First-principles data

Task: estimate the r2SCAN+D3(BJ)+SOC result for Heusler HfPd<sub>2</sub>Sn.
Answer: unit cell volume (Z = 4) 277.7 Å³